First-principles data

compound	symmetry	functional	result
BaPdZn2	Cmcm, orthorhombic	DFT (PBEsol)	volume of the unit cell (16 atoms) 359.5 Å³; volume per atom 22.47 Å³
InB2As3	Fmm2, orthorhombic	rVV10	volume of the unit cell 532.3 Å³; number of atoms in the cell 24